Calculated properties

tetragonal CaMgIn [I4/mmm, No. 139] was studied in PBEsol, where its unit cell volume (Z = 4) equals 327.2 Å³ and its volume per atom equals 27.27 Å³. Within r²SCAN, Ba2ZnIn [Fm-3m] is found to have a cell volume of 586.9 Å³ and a number of atoms in the cell of 16.